DFT results

When cubic NbCo<sub>4</sub>Al (space group F-43m) is calculated with PBEsol+DMFT, the electronic specific heat coefficient is 25.146 mJ/(mol K²).